Calculated properties

TiTaMo2 [P4/mmm] by r2SCAN => unit cell volume (Z = 1) 64.80 Å³, volume per atom 16.20 Å³
InAlCl6 [C2] by r2SCAN+D3(BJ) => unit cell volume 387.6 Å³, number of atoms in the cell 16, volume per atom 24.23 Å³
SnGeSi2O8 [P2/m] by PET-OMAD-S+D3(BJ) (machine-learned potential) => cell volume V (12 atoms) 109.7 Å³
Fe5Co3B8 [Cm] by r2SCAN (remark: doubtful) => unit cell volume (32 atoms) 251.7 Å³
InAl2AsPSb [C2] by HSE06 => unit-cell volume (Z = 4) 616.2 Å³
Hf4InPC2 [P-6m2] by HSE06 => unit cell volume (8 atoms) 131.4 Å³
WNbSb2 [P-6m2] by PBE => unit cell volume 82.71 Å³, number of formula units Z 1
Pd5Zn [Cmmm] by HSE06 => volume of the conventional unit cell (Z = 2) 176.6 Å³
MnRh2Al3 [P4/mmm] by MS1 => unit cell volume (6 atoms) 78.15 Å³
cubic NO2 [Im-3] by PET-OMat-S+D3(BJ) (machine-learned potential) => unit cell volume (36 atoms) 501.5 Å³, volume per atom 13.93 Å³
AlIn2N3 [Cmc2_1] by PET-OMAD-S (machine-learned potential) => unit cell volume (Z = 4) 326.2 Å³, volume per atom 13.59 Å³
Y3GaSe2 [Immm] by HSE03 => cell volume V 294.6 Å³, number of formula units Z 2
YZr2N3 [P4/nmm] by r2SCAN => unit cell volume (Z = 2) 154.1 Å³
LiLuF4 [I41/a] by HSE06 => volume of the unit cell 279.4 Å³, number of atoms in the cell 24, volume per atom 11.64 Å³
SrCaW2O8 [I-4] by r2SCAN => unit cell volume 332.2 Å³, number of formula units Z 2
Ho2O2(SO4) (holmium oxysulfate) [C2/c] by r2SCAN => conventional cell volume 414.4 Å³, number of formula units Z 4
TaCoSi [P4/nmm] by PET-OMat-S (machine-learned potential) => unit-cell volume 93.45 Å³, number of formula units Z 2, volume per atom 15.57 Å³
In2STe2 [I41md] by HSE06 => unit cell volume 825.2 Å³, number of formula units Z 4, volume per atom 41.26 Å³
ZnInSe2 [P3m1] by r2SCAN => cell volume (Z = 2) 218.7 Å³
Pd8Cu2In [C2/m] by r2SCAN => volume of the unit cell 324.1 Å³, number of formula units Z 2
SrYAu2Cu2 [P-3m1] by PBEsol => unit cell volume (Z = 1) 128.0 Å³
Li4NH (lithium nitride hydride) [I4_1/a] by r2SCAN => conventional cell volume (24 atoms) 229.6 Å³
Ba4PtPd [C2/m] by HISS => volume of the unit cell 567.0 Å³, number of atoms in the cell 12, volume per atom 47.25 Å³
Ti5Sn2C3 [R-3m] by r2SCAN => unit cell volume (hexagonal axes, 30 atoms) 417.0 Å³, volume per atom 13.90 Å³